First-principles data

When Zr4PdAu in I422 is calculated with BLYP, the conventional cell volume is 260.8 Å³ and the number of formula units Z is 2.